First-principles data

r2SCAN meta-GGA gives Ni3CuZn4 (I4/mmm) a net moment per formula unit of 0.00 μB.